According to SCAN, W2Si3C5 [P3m1] (remark: doubtful: it includes the strain energy of another functional's geometry) has an energy of formation of 0.20 eV per atom.

At the r2SCAN level, Ba2Pd3CuGe4 [P-4m2] shows a colour CIELAB (L*) of 82, a colour CIELAB (a*) of -3, a colour CIELAB (b*) of 22 and a colour CIELAB (C*) of 23.

At the r2SCAN level, ScZrRuAl [P4mm] shows a states at the Fermi level per eV per atom of its element (Sc 3d) of 0.21, a states at the Fermi level per eV per atom of its element (Zr 4d) of 0.48, a states at the Fermi level per eV per atom of its element (Ru 4d) of 0.16 and a states at the Fermi level per eV per atom of its element (Al 3p) of 0.071.

At the r2SCAN level, Y3PdAg [P-1] shows an electrons per atom (filled shells, Y 4d) of 2.0, a band centre from the Fermi level (filled shells, Y 4d) of -1.61 eV, an electrons per atom (filled shells, Pd 4d) of 9.2, a band centre from the Fermi level (filled shells, Pd 4d) of -3.70 eV, an electrons per atom (filled shells, Ag 4d) of 9.7 and a band centre from the Fermi level (filled shells, Ag 4d) of -5.07 eV.

According to r2SCAN+rVV10 with HSE06 band edges, the ZrCoBi(110)/GeSe(001) heterojunction has a valence offset (film less substrate) of -0.465 eV and a conduction offset (film less substrate) of -0.501 eV.

According to r2SCAN+SOC, the point defect Au_Pd in Sr2Pd [I4/mmm] (1 in 9) (remark: doubtful: it includes the strain energy of another functional's geometry) has a substitution energy of -0.45 eV.

At the r2SCAN+rVV10 level, SrPd2(100) on top of BaO(100) shows a shortest distance across of 2.16 Å and an interface dipole of 1.83 eV.

At the r2SCAN level, IrSn4 [P3121] (remark: without LO-TO splitting) shows a top optical phonon of 182 cm⁻¹.

At the r2SCAN level, Cu3PSe2S2 [Pmn21] shows a distance to the next valence band of 0.08 eV.

According to HSE06 + spin-orbit coupling, free carriers (electrons) in CdSiP2 chalcopyrite has a highest power factor over relaxation time (with a coefficient of at least 100 microvolt per K, 300 K) of 2.6 ×10¹⁰ W/(m K² s), a highest power factor over relaxation time (with a coefficient of at least 100 microvolt per K, 600 K) of 23 ×10¹⁰ W/(m K² s) and a highest power factor over relaxation time (with a coefficient of at least 100 microvolt per K, 900 K) of 50 ×10¹⁰ W/(m K² s).

According to r2SCAN+rVV10 with HSE06 band edges, the point defect Al_Mg in ordered Mg0.5Cd0.5Se [R3m] (in the growth that favours it most) has a formation energy with Fermi level in mid gap of -0.33 eV.

At the r2SCAN level, CaNi2B2 [C2/c] shows a mean Bader charge (Ca) of 1.39 e, a mean Bader charge (Ni) of -0.23 e and a mean Bader charge (B) of -0.47 e.

At the r2SCAN+rVV10 level, SnSe2 [R-3m] (at 600 K) shows a median speed (heat carriers along the best direction) of 2.1 km/s and a median lifetime (heat carriers along the best direction) of 4.5 ps.

At the PBEsol+SOC level, MgNdNi2P2 [P-3m1] shows a net moment of 0.51 μB per atom.

According to HSE06, CdIn4P4S [R3m] has a computed band gap of 1.30 eV.

At the r2SCAN+rVV10 level, BaCa3Pt [I4mm] shows a states at the Fermi level of 0.42 per eV per atom.

According to mBEEF, InGeTe2 [P4/mmm] has an energy of formation of -0.13 eV per atom.

According to r2SCAN, SnMoO4 [I41md] has a sizes of spin moments (with spin-orbit coupling, Mo) of 1.13 μB and a net spin moment (with spin-orbit coupling) of 2.00 μB per formula unit.

According to PBE0, a Ti_Zr-Sc_Zr pair in monoclinic ZrO2 (remark: the host may rearrange around Sc_Zr–Ti_Zr(+2); the host may rearrange around Sc_Zr(+1)) has a binding energy (positive if they attract) (Sc_Zr(+1) + Ti_Zr(+1) → Sc_Zr–Ti_Zr(+2)) of 0.07 eV.

According to r2SCAN, Hf3Cu4Si4 [Immm] has an absorption of a small sphere in water (400 to 700 nm) of 10 μm²/μm³ and an absorption of a small sphere in water (700 to 1350 nm) of 5.6 μm²/μm³.

According to r2SCAN, LiV3Co4Sb4 [I-42m] has a field gradient Vzz (Li) of 0.026 ×10²¹ V/m², a field gradient's asymmetry (Li) of 0.00, a quadrupole coupling size (Li) of 0.025 MHz, a highest NQR line (Li) of 0.013 MHz, a field gradient Vzz (Co) of -3.71 ×10²¹ V/m² and a field gradient's asymmetry (Co) of 0.21.

At the HSE06 + spin-orbit coupling level, electrons in MgZn3O4 [Cm] shows a highest power factor over relaxation time (300 K) of 2.2 ×10¹⁰ W/(m K² s), a highest power factor over relaxation time (600 K) of 6.1 ×10¹⁰ W/(m K² s) and a highest power factor over relaxation time (900 K) of 11 ×10¹⁰ W/(m K² s).

According to r2SCAN shifted to the HSE06 gap, Ba3ZrTa4O15 [P4/mbm] has a refractive index at long wavelengths of 2.09, an electronic permittivity of 4.35, a refractive index at 589 nm of 2.14, a birefringence at long wavelengths of 0.037, a birefringence at 589 nm of 0.045 and a Abbe number of 29.

At the a learned potential level, amorphous Te60Ge32Sb8 shows a density of 5.572 g/cm³, a number density of 30.634 atoms/nm³ and a mean coordination of 2.985.

At the LDA level, C12H28NiP2Se4 [P21/c] (at 3 GPa) (remark: doubtful) shows a hole mass (harmonic mean over directions) of 8.156 m_e.

According to HSE06, the point defect F_O in orthorhombic BaSiO3 (site 4a at 0.24 0.61 0.83) has a transition level above valence band (+1/-1) of 4.71 eV and a transition level below conduction band (+1/-1) of 1.68 eV.

At the r2SCAN level, BaLa3Y2ScHfO12 [P-1] shows a net moment of 0.00 μB per atom.

According to r2SCAN, CaAg2Ga2 [I4/mmm] has an interband ε2 (3 eV) of 5.9 and an interband ε2 (5 eV) of 6.2.

According to r2SCAN with HSE06 band edges, interstitial P in SrSi7P10 [P1] (in the growth that favours it most) (remark: further charges may be stable) has a formation energy with Fermi level in mid gap of 0.88 eV.

According to r2SCAN, Sr(BH4)2 [Pbcn] has a volume of 10.1 Å³ per atom.

According to r2SCAN+rVV10, Cs4PbO3 [P21] has an electron mass (along a) of 1.1 m_e, an electron mass (along b) of 5.3 m_e and an electron mass (normal to the ab plane) of 45 m_e.

According to r2SCAN, La2HfCo9 [R-3m] has a states at the Fermi level per eV per atom of its element (La 5d) of 0.38, a states at the Fermi level per eV per atom of its element (La 4f) of 0.11, a states at the Fermi level per eV per atom of its element (Hf 5d) of 0.57 and a states at the Fermi level per eV per atom of its element (Co 3d) of 0.92.